Computed values

compound, symmetry, theory, p-type Fermi surface complexity factor N_v*K* at 10²⁰ cm⁻³ and 300 K
Al2Si7As2, R3m, "Boltzmann transport at a constant relaxation time (r²SCAN's bands fitted to HSE06's, with spin-orbit coupling)", 0.7